{"compound": "Rb₂HgRuF₆", "space_group": "Fm-3m, No. 225", "method": "r2SCAN", "remark": "another spin order may be lower", "magnetic moment [μB/formula unit]": 2.0}
{"compound": "half-Heusler VCoSb", "method": "PBE", "magnetic moment [μB/formula unit]": 1.00}